Within DFT (r2SCAN), theta-Al2O3 [C2/m] (-1.5% uniaxial strain along [010]) is found to have a longest Al–neighbour distance in the first coordination sphere of 1.981 Å and a mean transverse strain ε_trans of 0.329 %.